Compound & Space group & Functional & Result \\
\hline
AuSbTeSe & R3m & DFT-PBEsol & unit cell volume (hexagonal axes, Z = 3) 291.8 Å³ \\
NaBiS2 & Fdd2 & r2SCAN+rVV10 & unit cell volume (Z = 8) 751.0 Å³ \\
Mn6Zn2CN & Fm-3m & hybrid DFT (HSE06) & unit cell volume 538.6 Å³; number of formula units Z 4 \\
GeAl$_2$ & P-3m1 & PET-MAD-S 1.6 (machine-learned potential) & unit cell volume (Z = 1) 50.15 Å³ \\
Ru$_7$Co$_3$ & P-6m2 & DFT-PBEsol & unit cell volume (10 atoms) 125.2 Å³; volume per atom 12.52 Å³ \\
SrCaPt & Pnma & DFT (r2SCAN) & unit cell volume 340.4 Å³; number of formula units Z 4 \\
CoRh2Ir & Pmm2 & DFT-PBE & unit cell volume 54.44 Å³; number of atoms in the cell 4 \\
RuMoCN & P6$_3$mc & DFT-PBEsol & unit cell volume (8 atoms) 80.48 Å³ \\
YAlO3 & I4/mcm & DFT-PBEsol & unit cell volume 199.8 Å³; number of atoms in the cell 20 \\
CaHo5IO12 & P1 & DFT-PBE & unit cell volume 263.7 Å³; number of formula units Z 1 \\
ordered Zr$_{0.5}$Ti$_{0.5}$CoSb & P-4m2 & BLYP & unit cell volume 113.1 Å³; number of atoms in the cell 6; volume per atom 18.85 Å³ \\
LiBiSe$_2$ & Fd-3m & r2SCAN+rVV10 & unit cell volume 1530 Å³; number of formula units Z 16 \\
Nb$_4$WC$_5$ & R-3m & DFT-PBEsol & unit cell volume (hexagonal axes, 30 atoms) 325.3 Å³ \\
tetragonal Cs1 Se4 Ta25 Te6 & P4 & r2SCAN+rVV10 & unit cell volume (36 atoms) 848.2 Å³ \\
Zn$_4$S$_3$Se & Cm & DFT-PBEsol & unit cell volume 319.7 Å³; number of formula units Z 2 \\
CaNb$_2$O$_6$ & Pmma & hybrid DFT (HSE06) & unit cell volume (Z = 2) 264.1 Å³; volume per atom 14.67 Å³ \\
Th3P4-type La$_3$Se$_4$ & - & DFT-PBEsol & unit cell volume (28 atoms) 716.2 Å³ \\
CoMn$_5$O$_{12}$ & C2/m & r2SCAN+U+rVV10 & unit cell volume (Z = 2) 372.6 Å³ \\
GaGeAs & Pmn2$_1$ & r2SCAN+rVV10 & unit cell volume 271.1 Å³; number of formula units Z 4 \\
TaTi$_3$Si$_2$Ge$_2$ & Pmmm & PET-OMat-S (machine-learned potential) & unit cell volume 126.2 Å³; number of atoms in the cell 8; volume per atom 15.77 Å³ \\
YIrO$_4$ & Pca2$_1$ & DFT (r2SCAN) & unit cell volume 294.5 Å³; number of formula units Z 4 \\
Li$_4$NiFe$_3$O$_8$ & C2/m & DFT (r2SCAN) & unit cell volume (32 atoms) 284.2 Å³ \\
AuPO$_3$ & C222$_1$ & vdW-DF3-opt2 & unit cell volume 305.4 Å³; number of formula units Z 4 \\
In$_4$GaAs$_3$Sb$_2$ & Cm & DFT-PBEsol & unit cell volume 587.5 Å³; number of formula units Z 2; volume per atom 29.37 Å³ \\